Task: estimate the G0W0 with spin-orbit coupling result for PbLaO2Cl (Cmcm).
Answer: computed E_g 4.48 eV